We ran r2SCAN+rVV10 on AsBiCdSr2 (Cmc2_1, no. 36) and found that its field gradient Vzz (Cd) is 7.13 ×10²¹ V/m², its field gradient's asymmetry (Cd) is 0.20, its field gradient Vzz (Bi) is -39.5 ×10²¹ V/m², its field gradient's asymmetry (Bi) is 0.05, its quadrupole coupling size (Bi) is 404 MHz and its highest NQR line (Bi) is 67.2 MHz.
When HfTe (P4/nmm) is calculated with r2SCAN+rVV10, the field gradient Vzz (Hf) is 10.1 ×10²¹ V/m², the field gradient's asymmetry (Hf) is 0.00, the quadrupole coupling size (Hf) is 826 MHz, the highest NQR line (Hf) is 177 MHz, the field gradient Vzz (Te) is 12.1 ×10²¹ V/m² and the field gradient's asymmetry (Te) is 0.00.
We ran r²SCAN on AcScTeO6 (P312) and found that its field gradient Vzz (Te) is 0.66 ×10²¹ V/m², its field gradient's asymmetry (Te) is 0.00, its field gradient Vzz (O) is 10.2 ×10²¹ V/m², its field gradient's asymmetry (O) is 0.13, its quadrupole coupling size (O) is 6.30 MHz and its highest NQR line (O) is 1.88 MHz.
We ran r²SCAN on Bi3In3Y10 (P-62m, no. 189) and found that its field gradient Vzz (In) is 10.5 ×10²¹ V/m², its field gradient's asymmetry (In) is 0.19, its quadrupole coupling size (In) is 196 MHz, its highest NQR line (In) is 32.5 MHz, its field gradient Vzz (Bi) is 22.1 ×10²¹ V/m² and its field gradient's asymmetry (Bi) is 0.25.
When InPd2Zr2 (P4_2/mnm, no. 136) is calculated with r²SCAN, the field gradient Vzz (Pd) is 5.80 ×10²¹ V/m², the field gradient's asymmetry (Pd) is 0.53, the quadrupole coupling size (Pd) is 92.5 MHz, the highest NQR line (Pd) is 26.4 MHz, the field gradient Vzz (In) is 10.0 ×10²¹ V/m² and the field gradient's asymmetry (In) is 0.00.
When CuHfNaSe2Te (Cmcm, no. 63) is calculated with r²SCAN, the field gradient Vzz (Te) is -5.12 ×10²¹ V/m², the field gradient's asymmetry (Te) is 0.44, the field gradient Vzz (Se) is 6.63 ×10²¹ V/m² and the field gradient's asymmetry (Se) is 0.72.
We ran r2SCAN+U+rVV10 on BiCl6CsV (P312, no. 149) and found that its field gradient Vzz (Cs) is -6.33 ×10²¹ V/m², its field gradient's asymmetry (Cs) is 0.00, its quadrupole coupling size (Cs) is 0.525 MHz, its highest NQR line (Cs) is 0.112 MHz, its field gradient Vzz (Bi) is 5.07 ×10²¹ V/m² and its field gradient's asymmetry (Bi) is 0.00.
When C2PS3Y6 (C2/m, no. 12) is calculated with r²SCAN, the field gradient Vzz (C) is 0.20 ×10²¹ V/m², the field gradient's asymmetry (C) is 0.03, the field gradient Vzz (P) is 0.75 ×10²¹ V/m² and the field gradient's asymmetry (P) is 0.08.
We ran r2SCAN+U on CaFeO14P4V (P1, no. 1) and found that its field gradient Vzz (V) is -6.45 ×10²¹ V/m², its field gradient's asymmetry (V) is 0.33, its quadrupole coupling size (V) is 8.11 MHz and its highest NQR line (V) is 1.72 MHz.
We ran r²SCAN on Nb4Mn2Si5 (Ibam) and found that its field gradient Vzz (Mn) is -5.21 ×10²¹ V/m², its field gradient's asymmetry (Mn) is 0.71, its quadrupole coupling size (Mn) is 41.6 MHz and its highest NQR line (Mn) is 11.5 MHz.
We ran r²SCAN on InGa4Bi (P6/mmm) and found that its field gradient Vzz (In) is 2.64 ×10²¹ V/m², its field gradient's asymmetry (In) is 0.00, its quadrupole coupling size (In) is 49.3 MHz, its highest NQR line (In) is 8.21 MHz, its field gradient Vzz (Ga) is 9.40 ×10²¹ V/m² and its field gradient's asymmetry (Ga) is 0.00.
We ran r²SCAN on ZrTa2Ru (Immm) and found that its field gradient Vzz (Zr) is 5.38 ×10²¹ V/m², its field gradient's asymmetry (Zr) is 0.16, its quadrupole coupling size (Zr) is 22.9 MHz, its highest NQR line (Zr) is 6.83 MHz, its field gradient Vzz (Ta) is -9.93 ×10²¹ V/m² and its field gradient's asymmetry (Ta) is 0.68.
When PdRh2Te2 (Ibam, no. 72) is calculated with r²SCAN, the field gradient Vzz (Te) is 11.4 ×10²¹ V/m² and the field gradient's asymmetry (Te) is 0.82.
We ran r²SCAN on Cu3Si (Pmm2) and found that its field gradient Vzz (Si) is 2.12 ×10²¹ V/m² and its field gradient's asymmetry (Si) is 0.68.
We ran r2SCAN+U on NaFeF3 (Cmcm) and found that its field gradient Vzz (Na) is 0.23 ×10²¹ V/m², its field gradient's asymmetry (Na) is 0.75, its quadrupole coupling size (Na) is 0.572 MHz, its highest NQR line (Na) is 0.311 MHz, its field gradient Vzz (Fe) is 17.9 ×10²¹ V/m² and its field gradient's asymmetry (Fe) is 0.53.
When C4H6AgN3 (Pna2_1, no. 33) is calculated with r2SCAN+rVV10, the field gradient Vzz (Ag) is 23.4 ×10²¹ V/m² and the field gradient's asymmetry (Ag) is 0.81.
We ran r²SCAN on BiO4Rb2Tl (I-4, no. 82) and found that its field gradient Vzz (O) is 8.85 ×10²¹ V/m², its field gradient's asymmetry (O) is 0.26, its quadrupole coupling size (O) is 5.48 MHz and its highest NQR line (O) is 1.62 MHz.
When Ca2ZnIn (P4/mmm) is calculated with r²SCAN, the field gradient Vzz (Ca) is -1.03 ×10²¹ V/m², the field gradient's asymmetry (Ca) is 0.63, the quadrupole coupling size (Ca) is 1.02 MHz, the highest NQR line (Ca) is 0.209 MHz, the field gradient Vzz (Zn) is -1.29 ×10²¹ V/m² and the field gradient's asymmetry (Zn) is 0.00.
When BaMnS3Sr (Pnma, no. 62) is calculated with r2SCAN+rVV10, the field gradient Vzz (Ba) is 7.65 ×10²¹ V/m², the field gradient's asymmetry (Ba) is 0.94, the quadrupole coupling size (Ba) is 43.6 MHz, the highest NQR line (Ba) is 24.8 MHz, the field gradient Vzz (Sr) is -2.27 ×10²¹ V/m² and the field gradient's asymmetry (Sr) is 0.40.
We ran r2SCAN+rVV10 on C3H10ClN3S (P-1, no. 2) and found that its field gradient Vzz (S) is 21.5 ×10²¹ V/m², its field gradient's asymmetry (S) is 0.06, its quadrupole coupling size (S) is 36.0 MHz, its highest NQR line (S) is 18.0 MHz, its field gradient Vzz (Cl) is -1.57 ×10²¹ V/m² and its field gradient's asymmetry (Cl) is 0.86.
We ran r²SCAN on Ca6CuPd5 (Immm, no. 71) and found that its field gradient Vzz (Cu) is 0.50 ×10²¹ V/m², its field gradient's asymmetry (Cu) is 0.03, its quadrupole coupling size (Cu) is 2.66 MHz and its highest NQR line (Cu) is 1.33 MHz.
We ran r²SCAN on Y2PdGa12 (P4/nbm) and found that its field gradient Vzz (Y) is 0.73 ×10²¹ V/m², its field gradient's asymmetry (Y) is 0.63, its field gradient Vzz (Pd) is 1.85 ×10²¹ V/m², its field gradient's asymmetry (Pd) is 0.00, its quadrupole coupling size (Pd) is 29.5 MHz and its highest NQR line (Pd) is 8.85 MHz.
When RuS4Y6 (Cmcm, no. 63) is calculated with r²SCAN, the field gradient Vzz (Ru) is -12.6 ×10²¹ V/m², the field gradient's asymmetry (Ru) is 0.10, the quadrupole coupling size (Ru) is 140 MHz and the highest NQR line (Ru) is 42.0 MHz.
When C7H14BiNO2S2 (P21) is calculated with r2SCAN+rVV10, the field gradient Vzz (N) is -7.68 ×10²¹ V/m², the field gradient's asymmetry (N) is 0.08, the quadrupole coupling size (N) is 3.80 MHz, the highest NQR line (N) is 2.92 MHz, the field gradient Vzz (Bi) is 58.1 ×10²¹ V/m² and the field gradient's asymmetry (Bi) is 0.65.